compound & space group & functional & result \\
\hline
Sr$_2$SH$_2$ & P$\bar{3}$m1, no. 164 & r2SCAN-L & volume of the conventional unit cell (Z = 1) 104.4 Å³ \\
Mg$_3$Ba$_2$Cs$_3$I$_{13}$ & P6$_3$/m, no. 176 & DFT-r2SCAN & unit cell volume 2040 Å³; number of atoms in the cell 42; volume per atom 48.56 Å³ \\
Ti$_2$ZrHfS$_8$ & Amm2, no. 38 & DFT-PBE & conventional cell volume 469.1 Å³; number of atoms in the cell 24; volume per atom 19.55 Å³ \\
Pt$_3$Nb & Fmmm, no. 69 & PET-MAD-S 1.6 (machine-learned potential) & unit cell volume 250.3 Å³; number of atoms in the cell 16; volume per atom 15.64 Å³ \\
Cd$_3$Hg$_2$S$_2$Te$_3$ & Imm2, no. 44 & DFT-HSE06 & cell volume V 623.7 Å³; number of formula units Z 2; volume per atom 31.18 Å³ \\
Ni$_9$SrP$_5$ & P6$_3$/mmc, no. 194 & DFT-r2SCAN & cell volume 386.1 Å³; number of formula units Z 2 \\
Sn$_{16}$Au$_2$PdAg & P2, no. 3 & DFT-PBEsol & cell volume (Z = 1) 491.5 Å³; volume per atom 24.58 Å³ \\
AlLuSc$_2$O$_6$ & R$\bar{3}$, no. 148 & DFT-PBEsol & volume of the unit cell (hexagonal axes) 342.3 Å³; number of atoms in the cell 30 \\
ZrCuSbO$_5$ & Cc, no. 9 & r2SCAN+rVV10 & volume of the unit cell (32 atoms) 388.5 Å³; volume per atom 12.14 Å³ \\
anatase-type SnO$_2$ & - & vdW-DF-C09 & unit cell volume 172.4 Å³; number of atoms in the cell 12; volume per atom 14.37 Å³ \\
antifluorite Be$_2$C & - & HSE06+D3 & unit-cell volume (Z = 4) 77.04 Å³ \\
HfZrReCu & F-43m & r2SCAN+rVV10 & unit-cell volume 275.7 Å³; number of atoms in the cell 16 \\
SnPb$_3$S$_4$ & R$\bar{3}$m, no. 166 & DFT-r2SCAN & unit cell volume (hexagonal axes) 627.1 Å³; number of atoms in the cell 24 \\
Al$_2$CO & P$\bar{4}$m2, no. 115 & PBE+D3(BJ) & unit cell volume 44.52 Å³; number of formula units Z 1; volume per atom 11.13 Å³ \\
Tb-Pd-Cu compound TbPdCu4 & No. 187 & DFT-r2SCAN & unit cell volume 90.96 Å³; number of formula units Z 1 \\
LiYPb2 & P4/nmm & DFT-r2SCAN & volume of the unit cell 201.9 Å³; number of atoms in the cell 8; volume per atom 25.24 Å³ \\
TiScSrBaO$_6$ & F$\bar{4}$3m, no. 216 & SevenNet-l3i5 (machine-learned potential) & unit-cell volume (40 atoms) 543.6 Å³ \\
Y3ZnAl3Ge2 & P-62m & DFT-r2SCAN & conventional cell volume 179.8 Å³; number of atoms in the cell 9 \\
SnBaO$_3$ & R$\bar{3}$, no. 148 & rigid-ion Morse (force field) & unit cell volume (hexagonal axes, Z = 6) 486.0 Å³; volume per atom 16.20 Å³ \\
Pb3Sn2S5 & C2/m & DFT (LDA) & unit cell volume (20 atoms) 479.1 Å³ \\
AlIn$_3$Cu$_4$Se$_8$ & P1, no. 1 & r2SCAN+rVV10 & volume of the unit cell 375.4 Å³; number of formula units Z 1 \\
AsBr5Cl4 & No. 82 & rev-vdW-DF2 & unit cell volume (20 atoms) 640.0 Å³; volume per atom 32.00 Å³ \\
TaAlPbBaO$_6$ & F$\bar{4}$3m, no. 216 & DFT-r2SCAN & unit cell volume 495.2 Å³; number of atoms in the cell 40 \\
NbAg$_{24}$Sb$_7$S$_{32}$ & Cm, no. 8 & r2SCANh & volume of the conventional unit cell 3091 Å³; number of atoms in the cell 128 \\